DFT results

With PET-MAD-S 1.6 (machine-learned potential), we obtain for CdHg4Se3STe (C2221) (+1% biaxial strain in the (010) plane) a strain-induced change in total energy of 0.646 meV atom⁻¹ and an average in-plane stress (tensile positive) of 0.341 GPa.
Calculations on CdSiP2 chalcopyrite (ε_biax = -1.5% in the (001) plane, all other strains zero) with DFT-PBEsol yield a strain-induced change in total energy of 6.006 meV atom⁻¹ and an average in-plane stress (tensile positive) of -2.983 GPa.
With MACE-MPA-0 (machine-learned potential), we obtain for intermetallic Ir5CoAl4 (No. 123) (-1% (001) biaxial strain) a strain-induced change in total energy of 2.101 meV atom⁻¹ and an average in-plane stress (tensile positive) of -2.490 GPa.
Calculations on GaAl2P3 (gallium aluminum phosphide) (No. 119) (+2% (001) biaxial strain) with DFT (r2SCAN) yield a strain-induced change in total energy of 6.908 meV atom⁻¹ and an average in-plane stress (tensile positive) of 2.706 GPa.
Calculations on Y2C3N6 (No. 167) (ε_biax = +3.6% in the (0001) plane, all other strains zero) with DFT (r2SCAN) yield a strain-induced change in total energy of 16.00 meV atom⁻¹ and an average in-plane stress (tensile positive) of 4.407 GPa.
With PET-OMat-S (machine-learned potential), we obtain for Ni3GeSi2 (No. 25) (+4.5% shear deformation between [001] and [100]) (remark: doubtful) a strain-induced change in total energy of 7.285 meV atom⁻¹ and a shear stress of 4.311 GPa.
With MEAM (force field), we obtain for AlN (R3m) (+1.6% uniaxial strain along [0001], other dimensions held) a strain-induced change in total energy of 2.999 meV atom⁻¹ and a uniaxial stress σ (positive in tension) of 5.698 GPa.
With PET-MAD-S 1.6 (machine-learned potential), we obtain for Hf4NbC4 (hafnium niobium carbide) (No. 87) (ε_biax = -3% in the (001) plane, all other strains zero) a strain-induced change in total energy of 40.05 meV atom⁻¹ and an average in-plane stress (tensile positive) of -17.22 GPa.
Calculations on 10H-SiC (No. 156) (+0.5% (10-10) biaxial strain) with MEAM (force field) yield a strain-induced change in total energy of 0.782 meV atom⁻¹ and an average in-plane stress (tensile positive) of 2.394 GPa.
With DFT (r2SCAN), we obtain for CrB-type MnB (ε_biax = +3% in the (001) plane, all other strains zero) (remark: doubtful) a strain-induced change in total energy of 22.35 meV atom⁻¹ and an average in-plane stress (tensile positive) of 12.82 GPa.
With hybrid DFT (HSE06), we obtain for Sr4Sc4In3Ga (I4mm) (+2% uniaxial strain along [110]) a strain-induced change in total energy of 2.593 meV atom⁻¹ and a uniaxial stress σ (positive in tension) of 1.329 GPa.
With rVV10, we obtain for InGaBi2S2 (indium gallium bismuth sulfide) (No. 8) (+2.25% shear deformation between [001] and [010]) a strain-induced change in total energy of 0.693 meV atom⁻¹ and a shear stress of 0.335 GPa.
Calculations on SiGe (No. 166) (+0.75% (0001) biaxial strain) with MACE-MPA-0 (machine-learned potential) yield a strain-induced change in total energy of 1.353 meV atom⁻¹ and an average in-plane stress (tensile positive) of 1.314 GPa.
Calculations on zircon VLuO4 (uniaxially strained by -0.5% along [110]) with DFT-PBEsol yield a strain-induced change in total energy of 0.098 meV atom⁻¹ and a uniaxial stress σ (positive in tension) of -0.375 GPa.
With DFT-PBEsol, we obtain for SnHgAg2S3Se (No. 8) (uniaxially strained by +1% along [010]) a strain-induced change in total energy of 0.319 meV atom⁻¹ and a uniaxial stress σ (positive in tension) of 0.408 GPa.
With N12, we obtain for BaCa3Ge8 (barium calcium germanide) (No. 155) (uniaxially strained by -4.5% along [0001]) a strain-induced change in total energy of 12.01 meV atom⁻¹ and a uniaxial stress σ (positive in tension) of -3.485 GPa.
Calculations on HfSiO4 (I41/amd) (+1% uniaxial strain along [001]) with DFT-PBEsol yield a strain-induced change in total energy of 1.236 meV atom⁻¹ and a uniaxial stress σ (positive in tension) of 3.860 GPa.
Calculations on wolframite-type WMgO4 (No. 13) (+1% (001) biaxial strain) with DFT (r2SCAN) yield a strain-induced change in total energy of 1.753 meV atom⁻¹ and an average in-plane stress (tensile positive) of 2.523 GPa.
Calculations on InGaAl4P6 (indium gallium aluminum phosphide) (No. 156) (ε_biax = -3% in the (0001) plane, all other strains zero) with GFN1-xTB (tight binding) yield a strain-induced change in total energy of 22.96 meV atom⁻¹ and an average in-plane stress (tensile positive) of -5.877 GPa.
Calculations on MgHg3S4 (magnesium mercury sulfide) (No. 160) (+3% (11-20) biaxial strain) with DFT (LDA) yield a strain-induced change in total energy of 10.41 meV atom⁻¹ and an average in-plane stress (tensile positive) of 2.355 GPa.
Calculations on MgVO3 (magnesium vanadium oxide) (No. 63) (-2% (010) biaxial strain) with MACE-MPA-0 (machine-learned potential) yield a strain-induced change in total energy of 6.354 meV atom⁻¹ and an average in-plane stress (tensile positive) of -3.502 GPa.
With DFT-PBEsol, we obtain for B2NP (No. 156) (ε_biax = +3% in the (11-20) plane, all other strains zero) a strain-induced change in total energy of 27.76 meV atom⁻¹ and an average in-plane stress (tensile positive) of 15.85 GPa.
With GFN1-xTB (tight binding), we obtain for Pb4SSe2Te (R3m) (+3% biaxial strain in the (11-20) plane, other dimensions held) a strain-induced change in total energy of 21.82 meV atom⁻¹ and an average in-plane stress (tensile positive) of 3.846 GPa.
Calculations on trigonal silver dicyanamide (AgC2N3) (+4.5% shear deformation between [0001] and [11-20]) with DFT-PBEsol (remark: doubtful: the cell isn't fully relaxed) yield a strain-induced change in total energy of 0.241 meV atom⁻¹ and a shear stress of 0.152 GPa.
Calculations on GaInSSe (No. 160) (+0.8% (0001) biaxial strain) with r2SCAN+D3(BJ) yield a strain-induced change in total energy of 1.089 meV atom⁻¹ and an average in-plane stress (tensile positive) of 0.850 GPa.
Calculations on InAl3As4 (indium aluminum arsenide) (No. 215) (uniaxially strained by +1.6% along [001]) with DFT (r2SCAN) yield a strain-induced change in total energy of 1.416 meV atom⁻¹ and a uniaxial stress σ (positive in tension) of 1.203 GPa.
With PET-OMAD-S (machine-learned potential), we obtain for GeSi5 (No. 156) (-0.75% (0001) biaxial strain) a strain-induced change in total energy of 1.350 meV atom⁻¹ and an average in-plane stress (tensile positive) of -1.428 GPa.
With DFT (r2SCAN), we obtain for ZnAgCuSiSTe3 (No. 1) (+1.6% (001) biaxial strain) a strain-induced change in total energy of 2.461 meV atom⁻¹ and an average in-plane stress (tensile positive) of 0.948 GPa.
With hybrid DFT (HSE06), we obtain for intermetallic MnCo2Al (No. 225) (+2.4% (111) biaxial strain) (remark: doubtful) a strain-induced change in total energy of 10.27 meV atom⁻¹ and an average in-plane stress (tensile positive) of 5.636 GPa.
Calculations on NaBO2 (No. 36) (uniaxially strained by +1.5% along [010]) with DFT (r2SCAN) yield a strain-induced change in total energy of 0.540 meV atom⁻¹ and a uniaxial stress σ (positive in tension) of 0.946 GPa.
With DFT (r2SCAN), we obtain for In3B2SbAs4 (No. 44) (uniaxially strained by -3.6% along [100]) (remark: doubtful) a strain-induced change in total energy of 5.909 meV atom⁻¹.
Calculations on TaAs (tantalum arsenide) (No. 109) (+1.8% shear deformation between [110] and [001]) with HSEsol yield a strain-induced change in total energy of 1.407 meV atom⁻¹ and a shear stress of 1.607 GPa.